Calculated properties

Ga4SbAs3 (Pmn21) | r²SCAN+rVV10 | conventional cell volume: 382.1 Å³ | number of formula units Z: 2
Ta5Ti2 (I4/mmm) | r²SCAN | unit-cell volume (Z = 2): 250.0 Å³ | volume per atom: 17.86 Å³
In2AuPt2La3Mg (Amm2) | r²SCAN | volume of the unit cell: 436.8 Å³ | number of atoms in the cell: 18
Ir5Ru2Fe2 (C2/m) | r²SCAN | unit-cell volume (18 atoms): 245.3 Å³
Al2CaTe2Se2 (Pnc2) | r²SCAN | unit cell volume (Z = 2): 404.3 Å³
CaZrB2O6 (C2/m) | r²SCAN+rVV10 | volume of the unit cell (60 atoms): 612.6 Å³
TaZrN (P4/nmm) | GGA-PBEsol | volume of the conventional unit cell: 84.98 Å³ | number of atoms in the cell: 6 | volume per atom: 14.16 Å³
FeNi (R-3m) | GGA-PBE | cell volume V (hexagonal axes): 67.94 Å³ | number of formula units Z: 3 | volume per atom: 11.32 Å³
Pt2W (I4/mmm) | r²SCAN | volume of the conventional unit cell (6 atoms): 93.27 Å³
shandite-type Sn2Co3S2 | OFR2 | volume of the unit cell (hexagonal axes, 21 atoms): 318.8 Å³ | volume per atom: 15.18 Å³
Th2N2Te (I4/mmm) | r²SCAN | unit cell volume (Z = 2): 221.8 Å³
Zn2Hg2S3Se (P3m1) | PET-OMat-S (machine-learned potential) | unit-cell volume (8 atoms): 194.2 Å³ | volume per atom: 24.28 Å³
Nb3Ti (Fm-3m) | r²SCAN-L | cell volume: 285.5 Å³ | number of formula units Z: 4
CuS2O7 (P-1) | r²SCAN | volume of the unit cell (Z = 2): 270.7 Å³
Ru (Im-3m) | GGA-PBEsol | cell volume V (2 atoms): 27.44 Å³
AlGaAsSb (R3m) | DFT-LDA | cell volume (hexagonal axes): 303.1 Å³ | number of formula units Z: 3